[r2SCAN with HSE06 band edges] RbLiMoO₄ (lithium rubidium molybdate) (space group Cc), interstitial H atom (Hᵢ), in the growth that favours it most: defect formation energy at the valence band maximum (q = +1) = -2.07 eV, defect formation energy at the valence band maximum (q = 0) = 2.05 eV, defect formation energy at the valence band maximum (q = -1) = 6.85 eV
[r2SCAN with HSE06 band edges] Ca₃HfZr₂N₆ (space group C2/m), Ca-site Pr (Pr_{Ca}), site 2a at 0 0 0, in the growth that favours it most (remark: further charges may be stable): defect formation energy at the valence band maximum (q = +1) = -1.47 eV
[r2SCAN with HSE06 band edges] YSc₃O₆ (space group P2₁/m), Sc-site Mg (Mg_{Sc}), site 2e at 0.45 0.25 0.33, in the growth that favours it most: defect formation energy at the valence band maximum (q = +1) = 1.09 eV, defect formation energy at the valence band maximum (q = 0) = 1.40 eV, defect formation energy at the valence band maximum (q = -1) = 2.04 eV
[r2SCAN+rVV10 with HSE06 band edges] orthorhombic silicon(IV) selenide (space group Ibam), Si-site As (As_{Si}), in the growth that favours it most: defect formation energy at the valence band maximum (q = +1) = 0.28 eV, defect formation energy at the valence band maximum (q = 0) = 0.98 eV, defect formation energy at the valence band maximum (q = -1) = 2.46 eV
[r2SCAN with HSE06 band edges] Sr3Al3Ge2SbO14 (space group P321), Al vacancy, in the growth that favours it most: defect formation energy at the valence band maximum (q = -3) = 13.40 eV
[r2SCAN with HSE06 band edges] Ba2In2O5 (space group Ima2), Cl on O's site, site 8c at 0.14 0.05 0.47, in the growth that favours it most: defect formation energy at the valence band maximum (q = -1) = 4.18 eV
[r2SCAN with HSE06 band edges] marcasite iron disulphide, S-site P (P_{S}), in the growth that favours it most (remark: further charges may be stable): defect formation energy at the valence band maximum (q = 0) = 0.38 eV, defect formation energy at the valence band maximum (q = -1) = 1.39 eV
[r2SCAN+rVV10 with HSE06 band edges] Bi₆WO₁₂ (space group R3̄), O self-interstitial (Oᵢ), in the growth that favours it most: defect formation energy at the valence band maximum (q = +2) = 0.99 eV, defect formation energy at the valence band maximum (q = +1) = 1.66 eV, defect formation energy at the valence band maximum (q = 0) = 1.75 eV, defect formation energy at the valence band maximum (q = -1) = 2.79 eV, defect formation energy at the valence band maximum (q = -2) = 4.59 eV
[r2SCAN with HSE06 band edges] Ba₃Hf₂O₇ (space group I4/mmm), O-site Cl (Cl_{O}), site 4e at 0 0 0.31, in the growth that favours it most: defect formation energy at the valence band maximum (q = +1) = -2.37 eV, defect formation energy at the valence band maximum (q = 0) = 2.81 eV
[r2SCAN with HSE06 band edges] Ba(BF₄)₂ (barium tetrafluoroborate) (space group C2/m), F self-interstitial (Fᵢ), in the growth that favours it most: defect formation energy at the valence band maximum (q = 0) = 2.22 eV, defect formation energy at the valence band maximum (q = -1) = 5.41 eV
[r2SCAN with HSE06 band edges] diamond (carbon), interstitial Al atom (Alᵢ), in the growth that favours it most: defect formation energy at the valence band maximum (q = +3) = 13.62 eV, defect formation energy at the valence band maximum (q = +2) = 14.29 eV, defect formation energy at the valence band maximum (q = +1) = 15.91 eV
[r2SCAN with HSE06 band edges] Ca₂Al₂O₅ (C2A) (space group Fmmm), O-site Cl (Cl_{O}), site 16n at 0.22 0 0.11, in the growth that favours it most (remark: further charges may be stable): defect formation energy at the valence band maximum (q = +1) = -0.35 eV, defect formation energy at the valence band maximum (q = -1) = 9.23 eV
[r2SCAN+rVV10 with HSE06 band edges] C₁₉H₂₀O (space group Cmc2₁), missing H atom (v_{H}), site 8b at 0.09 0.03 0.13, in equilibrium with the phases into which the crystal would decompose: defect formation energy at the valence band maximum (q = +1) = 0.37 eV, defect formation energy at the valence band maximum (q = 0) = 1.44 eV, defect formation energy at the valence band maximum (q = -1) = 5.08 eV
[r2SCAN with HSE06 band edges] Y₃ScO₆ (space group R3̄), Y antisite on the Sc site (Y_{Sc}), site 3b at 0 0 0.5, in the growth that favours it most: defect formation energy at the valence band maximum (q = 0) = 0.05 eV, defect formation energy at the valence band maximum (q = -1) = 5.80 eV, defect formation energy at the valence band maximum (q = -2) = 11.81 eV
[r2SCAN+rVV10 with HSE06 band edges] CsAsSe₂ (space group Pbca), missing Cs atom (v_{Cs}), in the growth that favours it most (remark: further charges may be stable): defect formation energy at the valence band maximum (q = -1) = 1.39 eV
[r2SCAN with HSE06 band edges] NiAs-type barium monoxide, O-site F (F_{O}), in the growth that favours it most (remark: further charges may be stable): defect formation energy at the valence band maximum (q = +1) = -2.90 eV
[r2SCAN+rVV10 with HSE06 band edges] Ca2Sb (space group I4/mmm), Ca vacancy, site 4c at 0 0.5 0, in the growth that favours it most (remark: further charges may be stable): defect formation energy at the valence band maximum (q = 0) = 0.92 eV
[r2SCAN with HSE06 band edges] Cu2Ga2TeS3 (space group C2), Te on S's site, site 4c at 0.25 0.28 0.75, in the growth that favours it most: defect formation energy at the valence band maximum (q = 0) = 0.17 eV, defect formation energy at the valence band maximum (q = -1) = 2.50 eV, defect formation energy at the valence band maximum (q = -2) = 4.54 eV
[r2SCAN+rVV10 with HSE06 band edges] K₄BeP₂ (space group R3̄m), Be-site Ga (Ga_{Be}), in the growth that favours it most (remark: further charges may be stable): defect formation energy at the valence band maximum (q = +1) = -0.66 eV, defect formation energy at the valence band maximum (q = -1) = 2.70 eV
[r2SCAN with HSE06 band edges] Mg₆GeO₈ (space group Fm3̄m), O self-interstitial (Oᵢ), in the growth that favours it most: defect formation energy at the valence band maximum (q = +1) = 2.13 eV, defect formation energy at the valence band maximum (q = 0) = 3.66 eV, defect formation energy at the valence band maximum (q = -1) = 8.17 eV, defect formation energy at the valence band maximum (q = -2) = 13.68 eV
[r2SCAN with HSE06 band edges] Hf₂ON₂ (space group I4/mmm), O-site C (C_{O}), in the growth that favours it most: defect formation energy at the valence band maximum (q = +3) = 4.37 eV, defect formation energy at the valence band maximum (q = +2) = 4.13 eV, defect formation energy at the valence band maximum (q = +1) = 4.54 eV, defect formation energy at the valence band maximum (q = 0) = 4.21 eV, defect formation energy at the valence band maximum (q = -1) = 6.35 eV, defect formation energy at the valence band maximum (q = -2) = 9.32 eV
[r2SCAN with HSE06 band edges] SrV2O6 (space group C2/m), W on V's site, in the growth that favours it most (remark: further charges may be stable; The perfect crystal gains by a distortion that a defect or a carrier set off in another calculation, so it is probably unstable at 0 K, and these numbers are for the undistorted form): defect formation energy at the valence band maximum (q = +1) = -2.57 eV
[r2SCAN with HSE06 band edges] BaSi7P10 (space group P1), K on Ba's site, in the growth that favours it most (remark: further charges may be stable): defect formation energy at the valence band maximum (q = 0) = 0.85 eV, defect formation energy at the valence band maximum (q = -1) = 1.22 eV
[r2SCAN with HSE06 band edges] orthorhombic BiBO, Bi-site Pb (Pb_{Bi}), in the growth that favours it most: defect formation energy at the valence band maximum (q = 0) = 1.41 eV, defect formation energy at the valence band maximum (q = -1) = 2.67 eV